DFT results

Within r²SCAN, Zr2Pd2InSb (I-42d) (at 300 K) is found to have a lattice thermal conductivity within one 100 nm grain (a) of 6.7 W/(m K), a lattice thermal conductivity within one 100 nm grain (b) of 6.7 W/(m K) and a lattice thermal conductivity within one 100 nm grain (c) of 6.1 W/(m K). Within r2SCAN+rVV10, CsSmMnSe3 (Cmcm) (at 600 K) is found to have a lattice thermal conductivity within one 100 nm grain (a) of 0.93 W/(m K), a lattice thermal conductivity within one 100 nm grain (b) of 0.28 W/(m K) and a lattice thermal conductivity within one 100 nm grain (c) of 0.60 W/(m K).